First-principles data

Within r2SCAN, YAuOSe (space group Cmme) is found to have an average electron effective mass of 0.82 m₀.